Calculated properties

r2SCAN+rVV10 predicts that I-42d CuBSe2(101) on F-43m AlP(110) has an ideal work of separation (W_sep) of 1.26 J/m^2, a shortest nearest-neighbor distance across the interface of 2.16 angstrom and an interface dipole barrier of -0.147 eV.
r2SCAN+rVV10 predicts that an YCu5(10-10)/Cr(100) junction has an ideal work of separation (W_sep) of 2.79 J/m^2, a shortest nearest-neighbor distance across the interface of 2.40 angstrom and a work function of the film minus that of the substrate of 0.542 eV.
r2SCAN+rVV10 gives Fm-3m ThGe(100) on Pm-3m PrB6(111) an ideal work of separation (W_sep) of 1.53 J/m^2, a shortest nearest-neighbor distance across the interface of 2.20 angstrom and a work function of the film minus that of the substrate of -0.20 eV.
r2SCAN+rVV10 gives a BiOCl(001)/Sb2Te3(0001) junction an ideal work of separation (W_sep) of 0.25 J/m^2 and a shortest nearest-neighbor distance across the interface of 3.67 angstrom.
r2SCAN+rVV10 predicts that a LaSe(100)/BeAl2O4(100) junction (remark: this method failed a lab check: work of separation) has an ideal work of separation (W_sep) of 1.75 J/m^2.
r2SCAN+rVV10 predicts that a Pt(111)/ZrGe2(021) junction has an ideal work of separation (W_sep) of 3.84 J/m^2, a shortest nearest-neighbor distance across the interface of 2.34 angstrom and a work function of the film minus that of the substrate of 1.00 eV.
r2SCAN+rVV10 gives a ZrSi2(010)/FeP2(010) junction, lattice match 3 (remark: this method failed a lab check: work of separation) an ideal work of separation (W_sep) of 2.62 J/m^2.
r2SCAN+rVV10 gives a Dy2O2Te(101)/Zn2SnO4(001) [spinel (100)] junction an ideal work of separation (W_sep) of 1.77 J/m^2, a shortest nearest-neighbor distance across the interface of 1.90 angstrom and an interface dipole barrier of -1.35 eV.
r2SCAN+rVV10 gives Rh(001)/orthorhombic perovskite-structured CaZrO3(001) (remark: this method failed a lab check: a work of adhesion's change between two substrates) a separation work of 1.70 J/m^2, a work of adhesion (capped at twice the metal surface energy) of 1.70 J/m^2 and a wetting angle of 117 deg.
r2SCAN+rVV10 predicts that an InSe(0001) (P6_3/mmc)/PbBrF(001) junction has an ideal work of separation (W_sep) of 0.181 J/m^2, a shortest nearest-neighbor distance across the interface of 3.62 angstrom and an interface dipole barrier of -0.000794 eV.
r2SCAN+rVV10 predicts that a Ta2O5(100)/Te(10-10) junction has an ideal work of separation (W_sep) of 0.298 J/m^2, a shortest nearest-neighbor distance across the interface of 2.84 angstrom and an interface dipole barrier of 0.300 eV.
r2SCAN+rVV10 gives an Ag(110)/Rb2PtCl6(110) junction (remark: this method failed a lab check: work of separation) an ideal work of separation (W_sep) of 0.664 J/m^2.